Simulation summary

tetragonal RuMnMg₂N₄ (space group P4/mmm) | DFT (r2SCAN) | cell volume (8 atoms) 75.20 Å³ | volume per atom 9.400 Å³
Ca2Al3InO8 (space group Pm) | hybrid DFT (HSE06) | cell volume 157.2 Å³ | number of formula units Z 1
monoclinic AgSr₂ (space group C2/m) | DFT (r2SCAN) | cell volume 487.3 Å³ | number of formula units Z 4 | volume per atom 40.61 Å³
galena (PbS) (space group Fm3̄m) | vdW-DF2 | cell volume (8 atoms) 235.8 Å³
eta2-AlCu (space group C2/m) | DFT-PBE | cell volume 284.0 Å³ | number of atoms in the cell 20
CaMgV2O4 (space group R-3m) | DFT (r2SCAN) | cell volume (hexagonal axes) 252.7 Å³ | number of atoms in the cell 24
trigonal Sn₂SSeTe₂ (space group P3m1) | vdW-DF-cx | cell volume 164.6 Å³ | number of formula units Z 1
trigonal V₂₆Nb₂₇PaC₅₄ (space group P3̄m1) | DFT-PBEsol | cell volume 1085 Å³ | number of atoms in the cell 108
monoclinic InPtS₄ (space group P2/m) | r2SCAN+rVV10 | cell volume 244.6 Å³ | number of atoms in the cell 12
ZnSiO3 (space group C2/m) | MACE-MPA-0 (machine-learned potential) | cell volume 197.8 Å³ | number of atoms in the cell 20
rhombohedral ZnMgSe₂ (space group R3̄m) | DFT (LDA) | cell volume (hexagonal axes) 229.4 Å³ | number of atoms in the cell 12 | volume per atom 19.11 Å³
TiS2 (space group P42/nmc) | DFT (LDA) | cell volume (6 atoms) 133.5 Å³
Na2LuBiO4 (space group I-4m2) | hybrid DFT (HSE06) | cell volume 221.9 Å³ | number of formula units Z 2
monoclinic ZrHfSe₂H₄ (space group Pm) | DFT (r2SCAN) | cell volume 97.26 Å³ | number of formula units Z 1 | volume per atom 12.16 Å³
tetragonal PtSr₃O₄ (space group I4/mmm) | hybrid DFT (HSE06) | cell volume 250.9 Å³ | number of atoms in the cell 16
tetragonal MgCdSe₂ (space group P4/mmm) | hybrid DFT (HSE06) | cell volume 87.49 Å³ | number of formula units Z 1